DFT results

When an Y dopant on a Hf site complexed with an Y dopant on a Hf site in ferroelectric orthorhombic HfO₂ is calculated with r2SCAN, the (0/2-) defect level above the top of the valence band is 0.09 eV.
We ran r²SCAN+rVV10 with HSE06 band edges on a Cl dopant on an O site in Au₂O₇Se₂ [Pba2] (site 2a: 0 0 0.69) and found that its (1+/0) defect level above the top of the valence band is 1.90 eV, its (1+/0) defect level below the bottom of the conduction band is 1.09 eV, its (0/1-) defect level above the top of the valence band is 2.41 eV and its (0/1-) defect level below the bottom of the conduction band is 0.59 eV.